## Bi1 O4 Y1 (space group C2/c), hole carriers
HSE06 + SOC results
Seebeck coefficient at 600 K and a carrier concentration of 1e+18 cm⁻³: 786 uV/K
Seebeck coefficient at 600 K and a carrier concentration of 1e+19 cm⁻³: 587 uV/K
Seebeck coefficient at 600 K and a carrier concentration of 1e+20 cm⁻³: 390 uV/K
Seebeck coefficient at 600 K and a carrier concentration of 1e+21 cm⁻³: 206 uV/K

## Cl2 Cs2 I4 Te1 (space group I4/mmm)
r2SCAN+rVV10 results
cell volume per atom: 40.4 Å3/atom

## In1 Sb1 Se2 (space group R-3m)
r2SCAN + SOC results
remark: The undoped crystal's own electrons and holes change the coefficient by 10 μV/K or more up to 10²⁰ per cm³ at 300 K, up to 10²⁰ at 600 K and up to 10²⁰ at 900 K, and the second set's often at heavier doping and lower temperature too. Those values hang on the overlap, and on giving electrons and holes the same relaxation time. r2SCAN can close a real gap. HSE06 gives these bands no gap
undoped Seebeck coefficient at 300 K in the density-of-states scattering model: 22 uV/K
undoped Seebeck coefficient at 600 K in the density-of-states scattering model: 18 uV/K
undoped Seebeck coefficient at 900 K in the density-of-states scattering model: 17 uV/K

## Ge-fresnoite (Ba<sub>2</sub>TiGe<sub>2</sub>O<sub>8</sub>) (space group P4bm)
r²SCAN results
remark: signs depend on the cell's orientation
ionic Pockels coefficient r51: 4.80 pm/V
ionic Pockels coefficient r13: 1.63 pm/V
ionic Pockels coefficient r33: -0.25 pm/V

## Zr3NiAl2C (space group Fd-3m)
r²SCAN results
nearest-neighbour bond length d(Zr–C): 2.30 Å
nearest-neighbour bond length d(Ni–Al): 2.59 Å

## NbCo4Ti5 (space group P4/mmm)
PBEsol+SOC results
D(E) averaged from about 0.2 eV below to about 0.2 eV above E<sub>F</sub>: 1.282 states/eV per atom
highest spin moment of any atom: 0.003 Bohr magnetons

## B2 C1 I5 La4 (space group C2/m)
r2SCAN+rVV10 results
DOS at E<sub>F</sub>: 0.11 per eV per atom

## NaCl-type BaTe
rev-vdW-DF2 results
E<sub>form</sub>: -1.84 eV per atom
experiment: formation enthalpy -269.6 kJ/mol, or -1.397 eV/atom